{"compound": "carlinite (Tl2S)", "method": "PBE0", "unit-cell volume (hexagonal axes) [Å³]": 2597, "number of formula units Z": 27}